Simulation summary

When Ca3Ru (Cmmm) is calculated with r2SCAN (remark: the magnetic order is undecided), the total magnetic moment is 0.00 μB/formula unit.
When CuMgO₄Zn₂ (Pmm2) is calculated with B1WC (remark: another spin order may be lower), the magnetic moment per formula unit is 1.00 μB.
When CsGe₉K₃ (I4mm) is calculated with r2SCANh, the magnetic moment is 0.00 μB/formula unit.
When Hg₁₃Li₂Mn₂O₃ (P2/m) is calculated with r2SCAN, the net moment per formula unit is 0.04 μB.
We ran r2SCAN on N₆Ra (C2/c) and found that its magnetic moment per formula unit is 0.00 μB.
When BaSr2BiO6 (P21/c) is calculated with r2SCAN, the total spin moment is 1.0 μB/formula unit.
When B₂CLuNi₂ (I4/mmm) is calculated with r2SCAN0, the total spin moment per formula unit is 0.47 μB.
We ran r2SCAN+rVV10 on Hg₅Pd₂PtTe (P-4m2) and found that its total magnetic moment per formula unit is 0.00 μB.